| crystal | space group | system | method | remark | result |
|---|---|---|---|---|---|
| HfNiAl | P-62m, No. 189 | - | r2SCAN+DMFT at 600 K with a fixed double counting, paramagnetic | - | charge gap of the paramagnetic DMFT solution 0.0 eV; mass renormalisation factor within DMFT 1.06; Sommerfeld coefficient γ per formula unit from DMFT 2.6 mJ/(mol K²); maximum instantaneous local moment along a single axis (DMFT) 1.02 μ_B; maximum single-axis long-lived local moment of the paramagnetic phase from DMFT 0.04 μ_B |
| V4Mn2C5 | C2/m | double counting: fixed, bands: r2scan, kelvin: 600 | r2SCAN+DMFT at 600 K with a fixed double counting, paramagnetic | - | charge gap of the paramagnetic DMFT solution 0.0 eV; maximum instantaneous local moment along a single axis (DMFT) 2.28 μ_B |
| VPd5Cu2 | P4/mmm, No. 123 | double counting: fixed, bands: pbesol, kelvin: 600 | PBEsol+DMFT at 600 K with a fixed double counting, paramagnetic | - | charge gap of the paramagnetic DMFT solution 0.0 eV; mass renormalisation factor within DMFT 1.48; Sommerfeld coefficient γ per formula unit from DMFT 16.0 mJ/(mol K²); maximum single-axis long-lived local moment of the paramagnetic phase from DMFT 0.83 μ_B; maximum instantaneous local moment along a single axis (DMFT) 2.10 μ_B |
| LuFe2GeC | Cmcm, No. 63 | double counting: fixed, bands: pbesol, kelvin: 600 | PBEsol+DMFT at 600 K with a fixed double counting, paramagnetic | - | charge gap of the paramagnetic DMFT solution 0.0 eV; mass renormalisation factor within DMFT 2.14; Sommerfeld coefficient γ per formula unit from DMFT 35.2 mJ/(mol K²); maximum single-axis long-lived local moment of the paramagnetic phase from DMFT 0.74 μ_B; maximum instantaneous local moment along a single axis (DMFT) 1.87 μ_B |
| KPdSb2 | R3m, No. 160 | - | r2SCAN+DMFT at 600 K with a fixed double counting, paramagnetic | - | charge gap of the paramagnetic DMFT solution 0.0 eV; mass renormalisation factor within DMFT 1.00; Sommerfeld coefficient γ per formula unit from DMFT 2.4 mJ/(mol K²); maximum instantaneous local moment along a single axis (DMFT) 0.77 μ_B; maximum single-axis long-lived local moment of the paramagnetic phase from DMFT 0.00 μ_B |
| MnCoAl2 | I4/mmm, No. 139 | double counting: fixed, bands: r2scan, kelvin: 600 | r2SCAN+DMFT at 600 K with a fixed double counting, paramagnetic | - | charge gap of the paramagnetic DMFT solution 0.0 eV; maximum single-axis long-lived local moment of the paramagnetic phase from DMFT 1.71 μ_B; maximum instantaneous local moment along a single axis (DMFT) 2.32 μ_B |
| Cu4VSe4 | P-43m, No. 215 | double counting: fixed, bands: pbesol, kelvin: 600 | PBEsol+DMFT at 600 K with a fixed double counting, paramagnetic | - | charge gap of the paramagnetic DMFT solution 0.0 eV; mass renormalisation factor within DMFT 1.72; Sommerfeld coefficient γ per formula unit from DMFT 48.2 mJ/(mol K²); maximum single-axis long-lived local moment of the paramagnetic phase from DMFT 1.15 μ_B; maximum instantaneous local moment along a single axis (DMFT) 2.13 μ_B |
| LuYMn4 | F-43m, No. 216 | double counting: fixed, bands: pbesol, kelvin: 600 | PBEsol+DMFT at 600 K with a fixed double counting, paramagnetic | - | charge gap of the paramagnetic DMFT solution 0.0 eV; maximum single-axis long-lived local moment of the paramagnetic phase from DMFT 3.28 μ_B; maximum instantaneous local moment along a single axis (DMFT) 3.51 μ_B |
| MoMn4Ru3 | P-6m2, No. 187 | double counting: fixed, bands: pbesol, kelvin: 600 | PBEsol+DMFT at 600 K with a fixed double counting, paramagnetic | - | charge gap of the paramagnetic DMFT solution 0.0 eV; maximum single-axis long-lived local moment of the paramagnetic phase from DMFT 3.01 μ_B; maximum instantaneous local moment along a single axis (DMFT) 3.35 μ_B |
| FeIr3 | Pm-3m | double counting: fixed, bands: pbesol, kelvin: 600 | PBEsol+DMFT at 600 K with a fixed double counting, paramagnetic | - | charge gap of the paramagnetic DMFT solution 0.0 eV; mass renormalisation factor within DMFT 1.53; Sommerfeld coefficient γ per formula unit from DMFT 16.4 mJ/(mol K²); maximum single-axis long-lived local moment of the paramagnetic phase from DMFT 1.05 μ_B; maximum instantaneous local moment along a single axis (DMFT) 2.14 μ_B |
| TiMo7 | Im-3m | - | PBEsol+DMFT at 600 K with a fixed double counting, paramagnetic | - | charge gap of the paramagnetic DMFT solution 0.0 eV; mass renormalisation factor within DMFT 1.09; Sommerfeld coefficient γ per formula unit from DMFT 9.5 mJ/(mol K²); instantaneous local moment (DFT+DMFT) 1.751 μ_B; local magnetic moment at long times in dynamical mean-field theory 0.08 μ_B |
| NbFe6Ga5 | Cmmm | double counting: fixed, bands: pbesol, kelvin: 600 | PBEsol+DMFT at 600 K with a fixed double counting, paramagnetic | - | charge gap of the paramagnetic DMFT solution 0.0 eV; mass renormalisation factor within DMFT 2.00; Sommerfeld coefficient γ per formula unit from DMFT 76.8 mJ/(mol K²); maximum single-axis long-lived local moment of the paramagnetic phase from DMFT 0.90 μ_B; maximum instantaneous local moment along a single axis (DMFT) 1.93 μ_B |
| Hf3NbC4 | R-3m | - | r2SCAN+DMFT at 600 K with a fixed double counting, paramagnetic | - | charge gap of the paramagnetic DMFT solution 0.0 eV; mass renormalisation factor within DMFT 1.03; Sommerfeld coefficient γ per formula unit from DMFT 4.6 mJ/(mol K²); maximum instantaneous local moment along a single axis (DMFT) 1.64 μ_B; maximum single-axis long-lived local moment of the paramagnetic phase from DMFT 0.00 μ_B |
| Nb2Fe | I4/mmm, No. 139 | j: 0.2, double counting: fixed, bands: r2scan, kelvin: 600 | r2SCAN+DMFT at 600 K with J = 0.2 eV and a fixed double counting, paramagnetic | - | charge gap of the paramagnetic DMFT solution 0.0 eV; mass renormalisation factor within DMFT 1.34; Sommerfeld coefficient γ per formula unit from DMFT 15.4 mJ/(mol K²); maximum single-axis long-lived local moment of the paramagnetic phase from DMFT 0.28 μ_B; maximum instantaneous local moment along a single axis (DMFT) 1.65 μ_B |
| Tm3Fe4Ge4 | Immm, No. 71 | - | PBEsol+DMFT at 600 K with a fixed double counting, paramagnetic | 4f levels left out; 4f moments left out | charge gap of the paramagnetic DMFT solution 0.0 eV; mass renormalisation factor within DMFT 3.20; Sommerfeld coefficient γ per formula unit from DMFT 133.1 mJ/(mol K²); maximum instantaneous local moment along a single axis (DMFT) 2.23 μ_B; maximum single-axis long-lived local moment of the paramagnetic phase from DMFT 1.50 μ_B |
| TiMo2Fe2Ru4Zn2Sb | I4/mmm, No. 139 | double counting: fixed, bands: pbesol, kelvin: 600 | PBEsol+DMFT at 600 K with a fixed double counting, paramagnetic | - | charge gap of the paramagnetic DMFT solution 0.0 eV; mass renormalisation factor within DMFT 1.65; Sommerfeld coefficient γ per formula unit from DMFT 25.9 mJ/(mol K²); maximum single-axis long-lived local moment of the paramagnetic phase from DMFT 0.56 μ_B; maximum instantaneous local moment along a single axis (DMFT) 1.86 μ_B |